Simulation summary

Compound	Space group	Functional	Remark	Result
Mo3Ta3W2	Pmmm	r2SCAN meta-GGA	-	unit cell volume (Z = 1) 132.1 Å³
FeIr2Ti	Fm-3m	r2SCAN meta-GGA	-	volume of the conventional unit cell (Z = 4) 225.9 Å³
GaTeY2	R-3m	r2SCAN meta-GGA	-	cell volume V (hexagonal axes) 331.5 Å³; number of formula units Z 3
AlPd	Pnma	DFT (PBEsol)	doubtful: it relaxed to a cell whose proportions differ from the given one's by over 8%	unit-cell volume 116.6 Å³; number of formula units Z 4; volume per atom 14.58 Å³
Cl13Cs3SiSn3	Pm	HSEsol	-	cell volume 729.2 Å³; number of atoms in the cell 20
C4Hf4Nb	I4/m	r2SCAN meta-GGA	-	volume of the unit cell 243.9 Å³; number of atoms in the cell 18; volume per atom 13.55 Å³
InSn2Te3	P-3m1	mBEEF	-	conventional cell volume 186.0 Å³; number of atoms in the cell 6
GeSSe9Ti4	Cm	rev-vdW-DF2	-	cell volume (Z = 2) 647.9 Å³
ordered AlP0.8As0.2	I-4m2	PET-OMAD-S (machine-learned potential)	-	volume of the conventional unit cell (20 atoms) 418.4 Å³
CuK3Sn4	Pmmn	r2SCAN meta-GGA	-	volume of the conventional unit cell 566.9 Å³; number of formula units Z 2
Ca2CdO3	Immm	SCAN+rVV10	-	cell volume V 161.2 Å³; number of formula units Z 2
Al2InAs3	Cmc21	DFT (PBEsol)	-	volume of the unit cell (Z = 4) 585.7 Å³
Al2AsIn3P4	Imm2	mBEEF	-	volume of the unit cell 478.9 Å³; number of formula units Z 2
CsKNaSb	P-3m1	r2SCAN meta-GGA	-	conventional cell volume (8 atoms) 334.1 Å³
LiCo3FeS5	P1	r2SCANh	-	volume of the conventional unit cell (20 atoms) 381.2 Å³; volume per atom 19.06 Å³
SnGeSe2	Cm	DFT (PBE)	-	conventional cell volume 206.1 Å³; number of atoms in the cell 8
AgLiS	Cmme	HSE06 hybrid DFT	-	volume of the unit cell 232.3 Å³; number of atoms in the cell 12
GeSiCSn	Cm	DFT-LDA	-	cell volume V (24 atoms) 426.6 Å³; volume per atom 17.78 Å³
Hf3O8Sn	C2/m	SevenNet-l3i5 (machine-learned potential)	-	cell volume V 305.0 Å³; number of atoms in the cell 24
Ir4MoNi2W5	Cm	r2SCAN meta-GGA	-	conventional cell volume (24 atoms) 346.2 Å³; volume per atom 14.43 Å³
MnPt4Fe5	P4/m	DFT (PBEsol)	-	unit cell volume (Z = 1) 132.1 Å³
Ba3GeO4	Pmn2_1	r2SCAN+rVV10	-	cell volume V (Z = 2) 316.8 Å³; volume per atom 19.80 Å³
tetragonal tungsten bronze Nb5O15Sr3	-	r2SCAN meta-GGA	-	cell volume 613.2 Å³; number of formula units Z 2
MoPdV	P4/nmm	r2SCAN-L	-	volume of the conventional unit cell (6 atoms) 88.89 Å³
TiS5	Cmcm	rev-vdW-DF2	-	cell volume V (Z = 4) 484.1 Å³
NTi6Y2	P-3m1	HSE06 hybrid DFT	-	unit cell volume 169.3 Å³; number of formula units Z 1
La3CSb	Pm-3m	r2SCAN meta-GGA	-	volume of the unit cell (5 atoms) 139.6 Å³; volume per atom 27.92 Å³
Y6Sb3Te2Se	C2/m	DFT (PBEsol)	-	cell volume V 661.1 Å³; number of formula units Z 2
In2Ga4AlP7	Imm2	r2SCAN meta-GGA	-	cell volume V 609.8 Å³; number of atoms in the cell 28
Te-I	-	revPBE+D3(BJ)	-	unit cell volume 92.11 Å³; number of atoms in the cell 3
Co10Fe2Mn2NiPd	I4/mmm	PET-OMat-S (machine-learned potential)	-	volume of the conventional unit cell (Z = 2) 363.3 Å³
N6Ta3TiV2	R32	optB86b-vdW	-	volume of the conventional unit cell (hexagonal axes) 352.6 Å³; number of formula units Z 3; volume per atom 9.795 Å³